DFT results

r2SCAN+rVV10 predicts that NaCaHO (P21/m) has a density of 2.44 g/cm³, an energy above competing phases of 16 meV/atom and a cohesive energy of 3.91 eV/atom.
r2SCAN+rVV10 with HSE06 band edges predicts that F-43m SiGe(110) grown on R-3m NaInS2(10-14) has a valence offset (film less substrate) of 2.79 eV and a conduction offset (film less substrate) of 0.992 eV.
r2SCAN+U+rVV10 gives Co2Sb2O5 (P21/c) a volume of 14.6 Å³ per atom.
r2SCAN+rVV10 gives an I41md TaP(001)/I41md NbP(001) junction, fit 2 a shortest distance across of 2.73 Å.